Calculated properties

CaLaCrO<sub>4</sub>F<sub>3</sub> (Cc)
functional: r²SCAN
unit cell volume: 554.8 Å³
number of atoms in the cell: 40

Cr<sub>2</sub>C (Fddd)
functional: r²SCAN
unit cell volume (Z = 16): 422.3 Å³
volume per atom: 8.799 Å³

ErYbVO4 (P-421m)
functional: r2SCAN+U
unit cell volume: 345.0 Å³
number of atoms in the cell: 28

PbPdO<sub>2</sub> (Imma)
functional: r2SCAN+rVV10
unit cell volume (Z = 4): 238.9 Å³

wurtzite InP (P6<sub>3</sub>mc)
functional: PW91
unit cell volume (4 atoms): 105.7 Å³

MgZrIn2 (I4/mmm)
functional: r²SCAN
unit cell volume: 352.6 Å³
number of atoms in the cell: 16

Zr<sub>9</sub>V<sub>4</sub>S (Cmcm)
functional: r²SCAN
unit cell volume (Z = 4): 1114 Å³

Hg₂AsBr (R3m)
functional: PBE+D3(BJ)
unit cell volume (hexagonal axes, Z = 3): 381.7 Å³

CoSe (P6<sub>3</sub>/mmc)
functional: GGA-PBEsol
unit cell volume: 55.73 Å³
number of formula units Z: 2
volume per atom: 13.93 Å³

GeSc<sub>2</sub>S<sub>4</sub> (I-4m2)
functional: GGA-PBEsol
unit cell volume (14 atoms): 279.0 Å³

Na<sub>2</sub>HfS<sub>3</sub> (C2/m)
functional: r2SCAN+rVV10
unit cell volume (24 atoms): 486.2 Å³

ordered CdS<sub>0.75</sub>Te<sub>0.25</sub> (Pmn2<sub>1</sub>)
functional: GGA-PBEsol
unit cell volume (16 atoms): 428.8 Å³